Computed values

orthorhombic LaFeO₃ was studied in r2SCAN+U and HSE06, where its highest polar longitudinal frequency equals 650 cm-1.